Simulation summary

## hexagonal YMgAl [P-62m], holes in the valence band
r2SCAN+SOC results
remark: The undoped crystal's own electrons and holes change the coefficient by 10 μV/K or more up to 10²¹ per cm³ at 300 K, up to 10²¹ at 600 K and up to 10²¹ at 900 K, and the second set's often at heavier doping and lower temperature too. Those values, of which some even have their sign reversed, hang on the overlap, and on giving electrons and holes the same relaxation time. r2SCAN can close a real gap. HSE06 gives these bands no gap
S at carrier concentration 1e+18 cm⁻³ and T = 300 K: -17 μV/K
S at carrier concentration 1e+19 cm⁻³ and T = 300 K: -17 μV/K
S at carrier concentration 1e+20 cm⁻³ and T = 300 K: -16 μV/K
S at carrier concentration 1e+21 cm⁻³ and T = 300 K: 18 μV/K

## monoclinic InGaZnO4 [P2/m], H in an interstitial position next to a Li-on-Zn substitution, ordered alloy
hybrid DFT (HSE06) results
binding energy Eb for Fermi level at the valence band maximum (positive means attraction): 0.27 eV
binding energy Eb for Fermi level in the middle of the gap (positive means attraction): 0.91 eV
binding energy Eb for Fermi level at the conduction band minimum (positive means attraction): 0.91 eV
binding energy Eb for neutral pair from neutral constituents (positive means attraction): 3.30 eV

## orthorhombic Hf2Zn3Ga [Fmmm]
DFT (r2SCAN) results
R at λ = 450 nm: 42 %
R at λ = 550 nm: 48 %
R at λ = 633 nm: 49 %
R at λ = 650 nm: 49 %

## tetragonal AgBBr4 [I-4]
hybrid DFT (HSE06) results
calculated minimum direct band gap: 4.94 eV

## orthorhombic NiSbAs [Pmn21]
DFT (r2SCAN) results
unscreened Drude plasma frequency ħω_p: 4.35 eV
lowest unscreened intraband plasma energy over electric-field directions: 3.91 eV
lowest plasmon energy: 18.49 eV
opaque-surface solar absorptance α_sol: 41 %
visible light transmission (VLT) through a 10 nm film: 12 %
width of the hyperbolic region: 0.00 eV

## Y3NbO7 [C2221], electrons
r2SCAN+SOC results
S at carrier concentration 1e+18 cm⁻³ and T = 300 K: -581 μV/K
S at carrier concentration 1e+19 cm⁻³ and T = 300 K: -386 μV/K
S at carrier concentration 1e+20 cm⁻³ and T = 300 K: -208 μV/K
S at carrier concentration 1e+21 cm⁻³ and T = 300 K: -76 μV/K

## monoclinic CuCdAlTe3 [Cm], free carriers (electrons)
r2SCAN+SOC results
S at carrier concentration 1e+18 cm⁻³ and T = 300 K: -241 μV/K
S at carrier concentration 1e+19 cm⁻³ and T = 300 K: -102 μV/K
S at carrier concentration 1e+20 cm⁻³ and T = 300 K: -90 μV/K
S at carrier concentration 1e+21 cm⁻³ and T = 300 K: -24 μV/K

## monoclinic NaAcNbN3 [C2/c]
hybrid DFT (HSE06) results
calculated energy gap: 1.70 eV

## Ti5Te [P-62m]
DFT (r2SCAN) results
total DOS at the Fermi energy calculated with SOC: 1.03 per eV per atom

## B8 MgTe
r2SCAN+rVV10 results
Mg phonon band center: 183 1/cm
Te phonon band center: 98 1/cm

## orthorhombic La4Pd3Sn [Pmm2]
DFT (r2SCAN) results
stiffness matrix element C11: 85.6 GPa
stiffness matrix element C12: 53.0 GPa
stiffness matrix element C13: 55.1 GPa
stiffness matrix element C22: 83.2 GPa
stiffness matrix element C23: 58.4 GPa
stiffness matrix element C33: 87.8 GPa

## SmAlGe [I41md]
DFT (r2SCAN) results
R at λ = 450 nm: 45 %
R at λ = 550 nm: 52 %
R at λ = 633 nm: 53 %
R at λ = 650 nm: 53 %

## orthorhombic MoRe5B2 [Amm2]
DFT (r2SCAN) results
mass density: 17.53 g/cc
energy relative to the most stable decomposition products: 7 meV/atom
cohesive energy: 7.21 eV/atom
electronic DOS g(EF): 0.55 per eV per atom

## La3NiRh6Pt2 [R-3m]
DFT (r2SCAN) results
imaginary dielectric function ε2 (interband only) at 0.5 eV: 66
imaginary dielectric function ε2 (interband only) at 0.75 eV: 67
imaginary dielectric function ε2 (interband only) at 1 eV: 55
imaginary dielectric function ε2 (interband only) at 1.25 eV: 50
imaginary dielectric function ε2 (interband only) at 1.5 eV: 43
imaginary dielectric function ε2 (interband only) at 2 eV: 25

## Ca2Cu5Zn4 [Fmmm]
DFT (r2SCAN) results
modulus of elasticity in shear: 31.2 GPa
Young's modulus E: 82.7 GPa
Poisson's ratio ν: 0.32
mass density: 5.97 g/cc
bulk modulus (K): 76.7 GPa
Ranganathan–Ostoja-Starzewski anisotropy index: 0.49

## tetragonal Ga2SnTe (101) [I-42d], terminated by a half-occupied layer of Ga, with Te beneath, from the bulk band edges
hybrid DFT (HSE06) results
E_vac − E_CBM: 3.97 eV